DFT-r2SCAN predicts that PdCu2 (#12) has an elastic constant (C44) of 66.8 GPa, an elastic constant (C55) of 43.9 GPa, an elastic constant (C66) of 80.2 GPa, an elastic constant (C15) of 36.3 GPa, an elastic constant (C25) of -11.6 GPa and an elastic constant (C35) of -26.6 GPa.
DFT-r2SCAN predicts that Ti3CuGa3 (#12) has an elastic constant (C11) of 198 GPa, an elastic constant (C12) of 92.4 GPa, an elastic constant (C13) of 90.4 GPa, an elastic constant (C22) of 153 GPa, an elastic constant (C23) of 107 GPa and an elastic constant (C33) of 208 GPa.